Computed values

| formula | symmetry | experiment | method | remark | result |
|---|---|---|---|---|---|
| trigonal W18MoS35 | P3m1, trigonal | - | r2SCAN+rVV10 | the magnetic order is undecided | largest site-resolved magnetic moment 1.72 Bohr magnetons; magnetization 0.02 T; ferromagnetic stabilization energy relative to the lowest competing magnetic order -1 meV per magnetic atom |
| trigonal Co3Au | P-3, trigonal | - | r²SCAN | - | largest site-resolved magnetic moment 1.98 Bohr magnetons; magnetization 1.28 T; absolute spin polarisation at the Fermi level 56 %; ferromagnetic stabilization energy relative to the lowest competing magnetic order 37 meV per magnetic atom |
| monoclinic Eu2Y2Se5 | C2/m, monoclinic | - | r²SCAN | the magnetic order is undecided | largest site-resolved magnetic moment 6.84 Bohr magnetons; magnetization 0.61 T; absolute spin polarisation at the Fermi level 98 %; ferromagnetic stabilization energy relative to the lowest competing magnetic order 0.0 meV per magnetic atom |
| hexagonal TaMnGe | P-62m, hexagonal | - | r²SCAN | the magnetic order is undecided | largest site-resolved magnetic moment 3.02 Bohr magnetons; magnetization 0.21 T; absolute spin polarisation at the Fermi level 23 %; ferromagnetic stabilization energy relative to the lowest competing magnetic order -71 meV per magnetic atom |
| rhombohedral Ce3Pt4 | R-3, rhombohedral | - | r²SCAN | the magnetic order is undecided | largest site-resolved magnetic moment 0.86 Bohr magnetons; magnetization 0.22 T; absolute spin polarisation at the Fermi level 62 %; ferromagnetic stabilization energy relative to the lowest competing magnetic order 4 meV per magnetic atom |
| monoclinic Ti5Sb | C2/m, monoclinic | - | r²SCAN | the magnetic order is undecided | largest site-resolved magnetic moment 0.94 Bohr magnetons; magnetization 0.40 T; absolute spin polarisation at the Fermi level 19 %; ferromagnetic stabilization energy relative to the lowest competing magnetic order -1 meV per magnetic atom |
| rhombohedral BaNi4O8 | R-3m, rhombohedral | - | r2SCAN+U+rVV10 | - | largest site-resolved magnetic moment 1.67 Bohr magnetons; magnetization 0.00 T; ferromagnetic stabilization energy relative to the lowest competing magnetic order -2 meV per magnetic atom |
| Cu2Cd2O5 | P42/m | - | r²SCAN | the magnetic order is undecided | largest site-resolved magnetic moment 0.30 Bohr magnetons; magnetization 0.06 T; absolute spin polarisation at the Fermi level 66 %; ferromagnetic stabilization energy relative to the lowest competing magnetic order 1 meV per magnetic atom |
| trigonal Nb2V4O9 | P-3c1, trigonal | - | r²SCAN | - | largest site-resolved magnetic moment 1.94 Bohr magnetons; magnetization 0.00 T; ferromagnetic stabilization energy relative to the lowest competing magnetic order -158.3 meV per magnetic atom |
| Ag2IrWO6 | P21/m | - | r²SCAN | - | largest site-resolved magnetic moment 0.31 Bohr magnetons; magnetization 0.00 T; ferromagnetic stabilization energy relative to the lowest competing magnetic order -34 meV per magnetic atom |
| triclinic Cr2TiO5 | P-1, triclinic | - | r2SCAN+U | - | largest site-resolved magnetic moment 2.42 Bohr magnetons; magnetization 0.00 T; ferromagnetic stabilization energy relative to the lowest competing magnetic order -14 meV per magnetic atom |
| orthorhombic Ba4Cu2Sc2O9 | Fmmm, orthorhombic | - | r2SCAN+U | - | largest site-resolved magnetic moment 0.44 Bohr magnetons; magnetization 0.00 T; ferromagnetic stabilization energy relative to the lowest competing magnetic order -195 meV per magnetic atom |
| tetragonal BaMn4FeGeP2 | P4/mmm, tetragonal | - | r²SCAN | the magnetic order is undecided | largest site-resolved magnetic moment 3.44 Bohr magnetons; magnetization 0.00 T; absolute spin polarisation at the Fermi level 0.00 %; ferromagnetic stabilization energy relative to the lowest competing magnetic order -56 meV per magnetic atom |
| B2 HfCo | Pm-3m | - | r²SCAN | - | largest site-resolved magnetic moment 1.44 Bohr magnetons; magnetization 0.35 T; absolute spin polarisation at the Fermi level 63 %; ferromagnetic stabilization energy relative to the lowest competing magnetic order 34 meV per magnetic atom |
| tetragonal MnNi12Sb3 | P4/mmm, tetragonal | - | r²SCAN | the magnetic order is undecided | largest site-resolved magnetic moment 3.66 Bohr magnetons; magnetization 0.39 T; absolute spin polarisation at the Fermi level 12 %; ferromagnetic stabilization energy relative to the lowest competing magnetic order 3 meV per magnetic atom |
| NpRu6Al5 | Cmmm | - | r²SCAN | - | largest site-resolved magnetic moment 2.13 Bohr magnetons; magnetization 0.10 T; absolute spin polarisation at the Fermi level 12 %; ferromagnetic stabilization energy relative to the lowest competing magnetic order 10 meV per magnetic atom |
| tetragonal Fe7PtN2 | P4/mmm, tetragonal | - | r²SCAN | - | largest site-resolved magnetic moment 3.07 Bohr magnetons; magnetization 2.05 T; absolute spin polarisation at the Fermi level 55 %; ferromagnetic stabilization energy relative to the lowest competing magnetic order 29 meV per magnetic atom |
| BaBiCuF7 | P21/c | - | r²SCAN | the magnetic order is undecided | largest site-resolved magnetic moment 0.76 Bohr magnetons; magnetization 0.00 T; ferromagnetic stabilization energy relative to the lowest competing magnetic order -1 meV per magnetic atom |
| rhombohedral ferric sulfate | - | Fe2(SO4)3 (monoclinic, P21/c): ordered moment 4.52 μB (for Fe, 4.2 K, both Fe sites constrained equal, powder neutron diffraction) | r²SCAN | - | largest site-resolved magnetic moment 3.99 Bohr magnetons; magnetization 0.00 T; ferromagnetic stabilization energy relative to the lowest competing magnetic order -29 meV per magnetic atom |
| Heusler Co2TaGa | - | - | r²SCAN | - | largest site-resolved magnetic moment 1.16 Bohr magnetons; magnetization 0.45 T; absolute spin polarisation at the Fermi level 100 %; ferromagnetic stabilization energy relative to the lowest competing magnetic order 130 meV per magnetic atom |
| cubic Ba2HfIrO6 | Fm-3m, cubic | - | r²SCAN | - | largest site-resolved magnetic moment 0.45 Bohr magnetons; magnetization 0.09 T; absolute spin polarisation at the Fermi level 100 %; ferromagnetic stabilization energy relative to the lowest competing magnetic order 28 meV per magnetic atom |
| monoclinic Cu5Al3F24 | C2/m, monoclinic | - | r2SCAN+U | the magnetic order is undecided | largest site-resolved magnetic moment 1.24 Bohr magnetons; magnetization 0.05 T; ferromagnetic stabilization energy relative to the lowest competing magnetic order -49 meV per magnetic atom |
| trigonal MnRuRh2GaSi | P3m1, trigonal | - | r²SCAN | - | largest site-resolved magnetic moment 3.81 Bohr magnetons; magnetization 0.00 T; absolute spin polarisation at the Fermi level 0.00 %; ferromagnetic stabilization energy relative to the lowest competing magnetic order -9 meV per magnetic atom |
| tetragonal CoPd2Zn3 | P4/mmm, tetragonal | - | r²SCAN | - | largest site-resolved magnetic moment 1.45 Bohr magnetons; magnetization 0.00 T; absolute spin polarisation at the Fermi level 0.00 %; ferromagnetic stabilization energy relative to the lowest competing magnetic order -10.6 meV per magnetic atom |